Simulation summary

## CsSrFe3O6 [P21]
r²SCAN+U results
magnetisation with spins free to turn: 0.00 T
net moment per magnetic atom with spins free to turn: 0.00 μB